{"formula": "LaNi2GeSb", "sg": "P4/nmm", "xc": "DFT-r2SCAN", "cell volume (10 atoms) [Å³]": 185.7}
{"formula": "Ge1 La4 O18 Si1 Ti4", "sg": "Cm", "xc": "HISS", "cell volume V [Å³]": 697.2, "number of formula units Z": 2}
{"formula": "P1 Sr1 Zn1", "sg": "C2/m", "xc": "DFT-HSE06", "unit cell volume (12 atoms) [Å³]": 286.2}
{"formula": "Ca2 Hf1 O6 Ru1", "sg": "P21/c", "xc": "DFT-r2SCAN", "volume of the conventional unit cell [Å³]": 240.8, "number of atoms in the cell": 20}
{"formula": "Cd1 La3", "sg": "Pm-3m", "xc": "DFT-r2SCAN", "unit cell volume [Å³]": 130.1, "number of formula units Z": 1, "volume per atom [Å³]": 32.53}
{"formula": "La2Cr2As2O3", "sg": "I4/mmm", "xc": "DFT-r2SCAN", "conventional cell volume [Å³]": 304.4, "number of atoms in the cell": 18, "volume per atom [Å³]": 16.91}
{"formula": "Mg2 Sn2 Sr1", "sg": "I4/mmm", "xc": "rev-vdW-DF2", "volume of the unit cell (10 atoms) [Å³]": 279.6}
{"formula": "Sn3SiGe4", "sg": "R3", "xc": "GFN1-xTB (tight binding)", "unit cell volume (hexagonal axes) [Å³]": 571.0, "number of formula units Z": 3, "volume per atom [Å³]": 23.79}
{"formula": "Mg1 O2 Zn1", "sg": "Cm", "xc": "DFT-PBEsol", "cell volume [Å³]": 284.7, "number of formula units Z": 6}
{"formula": "Al1 Ru1", "sg": "P213", "xc": "MACE-MPA-0 (machine-learned potential)", "unit cell volume (8 atoms) [Å³]": 111.5}
{"formula": "C15 LaNi2", "sg": "Fd-3m", "xc": "r2SCAN+rVV10", "cell volume [Å³]": 384.7, "number of formula units Z": 8}
{"formula": "Lu2Cu(SO4)2(TeO3)2", "sg": "P-1", "xc": "r2SCAN+U", "unit cell volume (Z = 1) [Å³]": 295.1, "volume per atom [Å³]": 14.05}
{"formula": "Cu8 In1 Sn2", "sg": "C2/m", "xc": "DFT-r2SCAN", "unit cell volume [Å³]": 318.1, "number of atoms in the cell": 22}
{"formula": "Nb2AlC MAX phase", "xc": "vdW-DF3-opt2", "unit cell volume [Å³]": 115.8, "number of atoms in the cell": 8}
{"formula": "Bi1 La1 Rb2 Se4", "sg": "P2/m", "xc": "r2SCAN+rVV10", "unit-cell volume [Å³]": 261.0, "number of formula units Z": 1}
{"formula": "Y3Ni2Zn", "sg": "P4/mmm", "xc": "DFT-r2SCAN", "volume of the conventional unit cell (6 atoms) [Å³]": 121.3}
{"formula": "Au3 Y4 Zn1", "sg": "P4/mmm", "xc": "DFT-r2SCAN", "volume of the conventional unit cell (8 atoms) [Å³]": 183.4}
{"formula": "chalcopyrite LiGaTe2", "xc": "rVV10", "unit cell volume [Å³]": 491.7, "number of atoms in the cell": 16}
{"formula": "K1 Mo1 O3", "sg": "Pm-3m", "xc": "r2SCAN+rVV10", "cell volume (Z = 1) [Å³]": 59.70}
{"formula": "wurtzite ZnO", "sg": "P63mc", "xc": "DFT-HSE06", "unit-cell volume (Z = 2) [Å³]": 47.76}
{"formula": "CsPbF3", "sg": "Amm2", "xc": "vdW-DF-cx", "unit cell volume [Å³]": 450.0, "number of atoms in the cell": 20}
{"formula": "Cd1 La1 S1 Sb1", "sg": "R-3m", "xc": "DFT-r2SCAN", "unit-cell volume (hexagonal axes, 24 atoms) [Å³]": 694.6}
{"formula": "K1 La1 O3 Pd1", "sg": "C2/m", "xc": "SevenNet-l3i5 (machine-learned potential)", "unit cell volume [Å³]": 399.4, "number of formula units Z": 4}
{"formula": "Ac1 Na2 S2 Te2 Y1", "sg": "P2/m", "xc": "MS0", "unit-cell volume [Å³]": 242.6, "number of atoms in the cell": 8}